- ordered Mg₀.₅Cd₀.₅O (Pna2₁, no. 33), point defect Vac_O: the study of a defect in HSE06 (with r2SCAN's lattice and size correction) donor ionisation energy EC − ED calculated with HSE06 0.96 eV, ΔE between deepest V_anion level and nearest band edge (HSE06) 0.96 eV